First-principles data

Compound; Space group; Method; Remark; Result
orthorhombic Tl₂FeCl₃F; No. 71; hybrid DFT (HSE06); -; "theoretical least direct gap 2.75 eV; theoretical band gap with spin-orbit coupling 2.49 eV"
Ba3DyRu2O9; P63/mmc; DFT (r2SCAN); 4f levels left out; theoretical least direct gap 0.82 eV
ScGaCr2O6; R3; hybrid DFT (HSE06); -; theoretical least direct gap 4.33 eV
orthorhombic BaLaCoO₄; No. 19; hybrid DFT (HSE06); -; theoretical least direct gap 3.19 eV